Computed values

compound  symmetry  functional  remark  highest zone-center phonon [cm⁻¹]
Pd3Pb  Pm-3m  DFT-PBEsol  without LO-TO splitting  185
β-mercury peroxide  -  r2SCAN+D4  without LO-TO splitting  850